Within r2SCAN, a cubic Co23B6(111) slab (Fm-3m) is found to have an adsorption energy of O by r2SCAN of -0.58 eV, an adsorption energy of N by r2SCAN of -0.88 eV and an adsorption energy of N less that of O by r2SCAN of -0.295 eV.